Calculated properties

DFT-r2SCAN gives amorphous Al52Hf48 oxynitride with 11% N (remark: a learned potential made the glass) a static dielectric constant of 13.958.
DFT-r2SCAN predicts that a-SnO$_2$-ZnO (molar ratio 67:33) (remark: a learned potential made the glass) has a static dielectric constant of 14.199.
DFT-r2SCAN predicts that a-Al$_{0.61}$Si$_{0.21}$La$_{0.18}$O$_{0.8}$N$_{0.54}$ (remark: a learned potential made the glass) has a static dielectric constant of 11.973.
DFT-r2SCAN predicts that a-Si$_{73}$C$_{27}$ (ρ = 2.174 g/cm³) (remark: a learned potential made the glass) has a static dielectric constant of 16.142.